We ran AM05 on monoclinic Ag$_{2}$MoI$_{4}$O$_{14}$ (#15) and found that its volume of the conventional unit cell is 1231 Å³ and its number of formula units Z is 4.
We ran MS2 on rock salt cerium monosulfide and found that its volume of the conventional unit cell is 179.9 Å³, its number of formula units Z is 4 and its volume per atom is 22.49 Å³.
We ran r2SCAN+D3(BJ) on monoclinic copper monoiodide (#12) and found that its volume of the conventional unit cell is 238.2 Å³ and its number of formula units Z is 4.
We ran PBE+D3 on montroydite (HgO) (Pnma) and found that its unit cell volume is 140.8 Å³, its number of formula units Z is 4 and its volume per atom is 17.60 Å³.